Calculated properties

B2CoHf2 (No. 127) by r2SCAN → unscreened Drude plasma energy 3.30 eV, lowest bare plasma energy over all polarisations 3.23 eV, lowest plasmon energy 20.05 eV, αs (opaque sample) 51 %, luminous transmittance of a 10 nm thick film 27 %, width of the photon-energy range with hyperbolic dispersion 0.00 eV
AgCu6Pd (No. 123) by r2SCAN → unscreened Drude plasma energy 6.54 eV, plasmonic FOM (−Re ε/Im ε) at 633 nm 1.1, αs (opaque sample) 25 %, luminous transmittance of a 10 nm thick film 35 %, width of the photon-energy range with hyperbolic dispersion 0.00 eV, mean imaginary part of the interband dielectric function from 800 to 2500 nm 41